Simulation summary

## K2NaLiTe2 (Ibam, no. 72)
r²SCAN+rVV10 results
cell volume: 764.6 Å³
number of formula units Z: 4